Calculated properties

DFT (r2SCAN) run on CuZrGe2 (space group P4/nmm) finished: average linear coefficient of thermal expansion (CTE) at 1000 K = 11.8 ppm/°C
r2SCAN+rVV10 run on Ta2Se (space group P4/nmm) finished: average linear coefficient of thermal expansion (CTE) at 100 K = 7.8 ppm/°C, average linear coefficient of thermal expansion (CTE) at 200 K = 10.1 ppm/°C, average linear coefficient of thermal expansion (CTE) at 300 K = 10.8 ppm/°C, average linear coefficient of thermal expansion (CTE) at 400 K = 11.1 ppm/°C, average linear coefficient of thermal expansion (CTE) at 500 K = 11.3 ppm/°C, average linear coefficient of thermal expansion (CTE) at 700 K = 11.6 ppm/°C
DFT (r2SCAN) run on Cu4SiP8 (space group I41/a) finished: average linear coefficient of thermal expansion (CTE) at 1000 K = 13.3 ppm/°C
DFT (r2SCAN) run on Ga2Mo2C (space group P63/mmc) finished: average linear coefficient of thermal expansion (CTE) at 100 K = 4.6 ppm/°C, average linear coefficient of thermal expansion (CTE) at 200 K = 6.8 ppm/°C, average linear coefficient of thermal expansion (CTE) at 300 K = 7.7 ppm/°C, average linear coefficient of thermal expansion (CTE) at 400 K = 8.2 ppm/°C, average linear coefficient of thermal expansion (CTE) at 500 K = 8.4 ppm/°C, average linear coefficient of thermal expansion (CTE) at 700 K = 8.7 ppm/°C